Simulation summary

[r2SCAN+U] Tl3Mg2NiF9 in P-3m1: largest spin moment within a sphere = 1.77 μB
[r2SCAN] Co5 In1 Sc2 Si2 in P4/mbm, #127: energy of formation = -0.40 eV per atom
[r2SCAN] BaPt2Ge2 in Cmcm: mean interband ε2 from 800 to 2500 nm = 14
[r2SCAN] Ti4Sn2CN in P-3m1: mean Bader basin volume (Ti) = 9.9 Å³, mean Bader basin volume (Sn) = 25.8 Å³, mean Bader basin volume (C) = 13.8 Å³, mean Bader basin volume (N) = 12.2 Å³
[r2SCAN] PdCuIn4 in I422: shear modulus = 23.0 GPa, Young's modulus = 63.1 GPa, Poisson ratio = 0.37, density = 8.75 g/cm³, hydrostatic bulk modulus = 83.5 GPa, universal anisotropy index = 0.47
[r2SCAN] Nb4 Ni1(010) surface in Fmmm, #69, film 4.3 angstroms in thickness: surface energy = 2.24 J/m²
[r2SCAN+rVV10] C26H34N2O4S4 in P-1, #2: volume = 9.1 Å³ per atom
[the study of adsorption in HSE06+D4 (starting from r2SCAN+rVV10's structures)] Mg1 Se3 Zn2(010) surface in Imm2, #44: adsorption energy of O by HSE06+D4 = 1.96 eV, adsorption energy of S by HSE06+D4 = 0.72 eV, adsorption energy of O less that of S by HSE06+D4 = 1.241 eV
[LDA] ordered Sn0.25Si0.75 in C2/m, #12, Ga on the Sn site, with 25% gallium: density of states within about 0.4 eV of the Fermi level = 0.118 states/eV per atom
[r2SCAN] Al1 Cu2 Hf2 In1 Rh2 in P-4m2, #115: states at the Fermi level = 0.55 per eV per atom
[r2SCAN] Co1 Ni1 Zn2 in P4/mmm, #123: volume = 11.9 Å³ per atom
[r2SCAN+U] NaPb2PuBr8 in P-1: other spins edge below the valence band top = 0.31 eV, other spins edge above the conduction band bottom = 1.37 eV
[r2SCAN+rVV10] Ag1 Ga1 Se1 Te1 in I2_12_12_1, #24: energy of formation = -0.40 eV per atom
[r2SCAN] Ac1 Pd2 Sr1 in Amm2, #38: colour CIELAB (L*) = 72, colour CIELAB (a*) = 2, colour CIELAB (b*) = -1, colour CIELAB (C*) = 2
[r2SCAN+rVV10] Mg1 Se3 Zr1 in R-3, #148: calculated least direct gap = 1.78 eV
[r2SCAN+rVV10] a-Si-La-Mg-O (cation ratio Si:La:Mg = 54:39:7) (remark: a learned potential made the glass): density = 4.308 g/cm³, Young's modulus = 77.778 GPa, mean coordination of the cations = 5.384, mean bond length = 2.129 Å, formation energy = -3.331 eV/atom